[r²SCANh] Al2MoO6 [P42/mnm]: unit cell volume (Z = 2) = 171.0 Å³, volume per atom = 9.500 Å³
[SevenNet-l3i5 (machine-learned potential)] Sr2GeO4 [P21/m]: cell volume = 228.7 Å³, number of formula units Z = 2, volume per atom = 16.34 Å³
[r2SCAN] tetragonal YPaSb2 [P4/nmm, #129]: unit cell volume = 241.2 Å³, number of atoms in the cell = 8
[LDA] Al3Ga5N8 [Pmm2]: conventional cell volume = 166.2 Å³, number of formula units Z = 1, volume per atom = 10.39 Å³
[r2SCAN] RhPt4 [I4/m]: unit cell volume = 150.3 Å³, number of atoms in the cell = 10
[r²SCAN+rVV10] rhombohedral Ag5Br4F [R3m, #160]: cell volume V (hexagonal axes) = 795.0 Å³, number of atoms in the cell = 30
[r²SCAN+rVV10] monoclinic LiCl3·2H2O [P2/m, #10]: cell volume = 146.3 Å³, number of formula units Z = 1
[r²SCAN+rVV10] MgCdS2 [R3m]: unit cell volume (hexagonal axes) = 284.9 Å³, number of formula units Z = 3
[optB88-vdW] Cs2AgInCl6 double perovskite: conventional cell volume = 1176 Å³, number of formula units Z = 4
[r²SCAN+U] double perovskite Sr2CrSbO6 [C2/m, #12]: volume of the unit cell (Z = 2) = 245.0 Å³, volume per atom = 12.25 Å³
[r2SCAN] triclinic CuNi9O10 [P-1, #2]: unit cell volume (20 atoms) = 181.0 Å³, volume per atom = 9.050 Å³
[LDA] tetragonal MnV3P2 [I4mm, #107]: volume of the conventional unit cell = 144.0 Å³, number of atoms in the cell = 12
[GFN1-xTB (tight binding)] bct Si [I4/mmm]: volume of the conventional unit cell = 185.1 Å³, number of atoms in the cell = 8, volume per atom = 23.14 Å³
[r2SCAN] HfScRu [Pmmm]: cell volume V (Z = 4) = 224.8 Å³, volume per atom = 18.73 Å³
[PBEsol] monoclinic Pb3ZrTi2O9 [Pm, #6]: unit cell volume = 197.9 Å³, number of formula units Z = 1
[PBEsol] rhombohedral CdPb3S3Se [R3m, #160]: cell volume V (hexagonal axes) = 592.7 Å³, number of formula units Z = 3
[r2SCAN] triclinic Ta2Mo13 [P-1, #2]: volume of the unit cell (Z = 1) = 238.7 Å³
[r²SCAN+D4] Ge4Se9 [Pca21]: unit cell volume (52 atoms) = 1545 Å³
[PBE] hexagonal SiO2 [P6_322, #182]: cell volume V (12 atoms) = 194.4 Å³, volume per atom = 16.20 Å³
[rigid-ion Morse (force field)] tetragonal Zn2SiO4 [I-42m, #121]: unit cell volume = 172.6 Å³, number of formula units Z = 2
[PBEsol] EuCoO3 perovskite: conventional cell volume = 206.6 Å³, number of formula units Z = 4, volume per atom = 10.33 Å³
[r2SCAN] cubic Laves phase HfFe2: unit cell volume (Z = 8) = 347.5 Å³
[PBE+D3(BJ)] monoclinic HfCl4 [P2/c, #13]: cell volume = 272.8 Å³, number of formula units Z = 2
[r2SCAN] tetragonal Nb4P5 [I4/m, #87]: cell volume = 308.6 Å³, number of formula units Z = 2
[PBEsol] CuPt-ordered In2AsSb [R3m, #160]: unit cell volume (hexagonal axes) = 377.0 Å³, number of atoms in the cell = 12
[optB88-vdW] 3R-MoS2 [R3m, #160]: unit cell volume (hexagonal axes, 9 atoms) = 166.0 Å³, volume per atom = 18.44 Å³
[r2SCAN] hexagonal CaRu3B2 [P6/mmm, #191]: unit cell volume = 79.08 Å³, number of formula units Z = 1
[vdW-DF-cx] monoclinic Ba2SrPbS4 [P2/m, #10]: cell volume V = 235.9 Å³, number of formula units Z = 1
[r²SCAN+SOC] TaNbWMo [P4mm]: volume of the unit cell = 66.81 Å³, number of atoms in the cell = 4
[r2SCAN] rhombohedral Mg6RhIn [R-3m, #166]: cell volume (hexagonal axes) = 464.4 Å³, number of atoms in the cell = 24
[HSE06+D3] orthorhombic InSeCl [Pmmn, #59]: unit cell volume = 158.7 Å³, number of atoms in the cell = 6
[r2SCAN] Mn2SiO4 [I4/mmm]: unit cell volume (14 atoms) = 134.0 Å³, volume per atom = 9.570 Å³